Q: What does DFT (PBE) give for an Al2SeS(100) slab (Pmn2_1) (3.7 Å thick layer)?
A: The average nearest-neighbor distance ⟨d_NN⟩ is 2.286 angstrom, the slab thickness between the outermost nuclei is 2.523 angstrom and the closest atom–atom distance is 2.214 angstrom.

Q: What does DFT (PBEsol) give for Li6Zr2Pt4Cd3 intermetallic (I4/mmm)?
A: The E_f is -0.56 eV per atom.

Task: estimate the r2SCAN meta-GGA result for spinel Al2ZnSe4 (remark: without LO-TO splitting).
Answer: top zone-centre optical mode 385 1/cm

Task: estimate the PET-OMAD-S (machine-learned potential) result for NbMo2 intermetallic (P-3m1).
Answer: modulus of rigidity (Hill average) 75.15 GPa, VRH-averaged elastic modulus E 202.7 GPa, C11 321.0 GPa, C12 166.0 GPa, C13 187.7 GPa and C33 289.3 GPa